Simulation summary

| compound | space group | system | experiment | functional | remark | result |
|---|---|---|---|---|---|---|
| Zr₂Te₃ | C2/m, monoclinic | - | - | r2SCAN+rVV10 | - | stiffness coefficient c11 107 GPa; stiffness coefficient c12 25.3 GPa; stiffness coefficient c13 40.6 GPa; stiffness coefficient c22 102 GPa; stiffness coefficient c23 37.1 GPa; stiffness coefficient c33 86.0 GPa |
| BiSiS₃ | R3̄, rhombohedral | - | - | HSE06 | - | theoretical Eg 1.60 eV |
| CuNb₃O₈ | C2/c, monoclinic | - | - | r2SCAN | without LO-TO splitting | ω_max(Γ) 846 cm⁻¹ |
| SrSb2O6 | P63/mcm | at 600 K | - | r2SCAN | - | median phonon group velocity (heat-carrying modes, minimum-κ direction) 1.8 km s⁻¹; median τph (heat carriers, lowest-κ direction) 8.0 ps |
| Sr₃Pd₄Si₄ | Immm, orthorhombic | - | - | r2SCAN | metallic, and in good metals electrons carry most of the heat | bulk/shear modulus ratio 2.24; longitudinal wave velocity 4.88 km s⁻¹; shear wave velocity 2.58 km s⁻¹; average acoustic velocity 2.89 km s⁻¹; Debye temperature 312 K; κ_min 0.74 W m⁻¹ K⁻¹ |
| La₄Cu₂Ag₅ | P2/m, monoclinic | - | - | r2SCAN | - | electric field gradient Vzz at Cu 4.95 ×10²¹ V/m²; Cu-site field-gradient asymmetry parameter 0.40; modulus of the copper nuclear quadrupole coupling e²Qq/h 26.3 MHz; Cu NQR frequency ν_NQR (highest line) 13.5 MHz |
| In₂Se₂S | C2/m, monoclinic | vacant S site (Va_S), at the chemical potential limit most favorable to the defect | - | r2SCAN+rVV10 with HSE06 band edges | further charges may be stable; The perfect crystal gains by a distortion that a defect or a carrier set off in another calculation, so it is probably unstable at 0 K, and these numbers are for the undistorted form | E_f(q = +2, EF = E_VBM) -0.89 eV; E_f(q = 0, EF = E_VBM) 1.03 eV |
| amorphous Hf48Si35Al17 oxide | - | - | - | r2SCAN+rVV10 | a learned potential made the glass | material density 5.94 g/cc |
| Na₂SO₃ | P3̄, trigonal | - | - | r2SCAN | - | shortest S–O distance 1.53 angstrom; shortest Na–O distance 2.32 angstrom |
| InSeBr | C2/m, monoclinic | - | - | r2SCAN+rVV10 shifted to the HSE06 gap | - | index of refraction at 6° to the a-axis for a wavelength of 589 nm 2.41; refractive index along the b axis at 589 nm 2.44; n (λ = 589 nm, E nearly ⊥ ab) 2.46 |
| Ca₈P₅Cl | I4̄, tetragonal | - | - | r2SCAN | - | ΔEf -1.51 eV atom⁻¹ |
| Fe5Ni4 | I4/mmm | - | - | r2SCAN | - | μ_Ni 0.75 μ_B |
| Zr3TiN | P21/m | - | - | r2SCAN | - | first-step magnesium uptake by weight of starting material 10.9 % |
| Pnma CaSnO₃(010)/P4₂/nmc HfO₂(001) heterostructure | - | - | - | r2SCAN+rVV10 with HSE06 band edges | - | valence band lineup (CaSnO₃ measured from HfO₂) 0.503 eV; conduction band lineup (CaSnO₃ measured from HfO₂) -1.59 eV |
| FePt₃ | R3̄m, rhombohedral | using the MoPt₃ cell parameters | unstrained FePt3 (disordered fcc, Fm-3m): saturation moment per atom 1 μB (disordered by cold working, low temperature) | optB88-vdW | - | net magnetic moment μ 0.91 Bohr magnetons per atom |
| FrF₃ | P2₁2₁2₁, orthorhombic | - | - | r2SCAN shifted to the HSE06 gap | - | RI (long-wavelength limit) 1.74; electronic contribution to the dielectric constant 3.01; index of refraction n for 589 nm light 1.81; Δn(λ → ∞) 0.337; double refraction for 589 nm light 0.408; reciprocal dispersive power 13 |
| BiHfSbO6 | P-31c | - | - | r2SCAN | - | average energy of the polar longitudinal-optic modes 57 meV |
| LaSiAs₃ | Pna2₁, orthorhombic | (100)-oriented surface | - | r2SCAN | - | surface energy γ 0.62 J/m2 |
| SO₂ | Aea2, orthorhombic | - | - | r2SCAN+rVV10 | - | me*[001] 1.4 m_0; electron effective mass along the b axis 2.9 m_0; electron effective mass along [100] 5.4 m_0 |
| monolayer GaS stacked on monolayer Mo₀.₂₅W₀.₇₅Se₂ | - | - | - | r2SCAN+rVV10 with HSE06 band edges | this method failed a lab check: barrier for holes | valence band lineup (Mo₀.₂₅W₀.₇₅Se₂ measured from GaS) 1.471 eV |
| HfZr₂NiCu₂In₃ | Amm2, orthorhombic | - | - | r2SCAN | - | plasma energy ħω_p 2.39 eV; RMS Fermi velocity 3.10 ×10⁵ m/s; resistivity–mean free path product (ρλ) 29.1 ×10⁻¹⁶ Ω m²; minimum unscreened plasma frequency 1.80 eV; largest intraband plasma frequency 3.19 eV; resistivity–mean free path product along the best axis 16.4 ×10⁻¹⁶ Ω m² |
| FeAlF₆ | R3̄, rhombohedral | - | - | HSE06 | - | largest unsigned sphere-projected magnetic moment among iron sites 4.16 μ_B |
| Ca8Pt2Ga | C2/m | - | - | r2SCAN | - | mean Bader effective charge QB of Ca 1.17 e; mean Bader effective charge QB of Pt -3.29 e; mean Bader effective charge QB of Ga -2.81 e |
| Cs₂Sn₂Te₂Se | C2/m, monoclinic | - | - | r2SCAN+rVV10 | - | effective mass of holes at 4° to the a-axis 0.29 m_0; hole mass along the b-axis 0.32 m_0; hole effective mass at 4° from the normal to the ab plane 1.1 m_0 |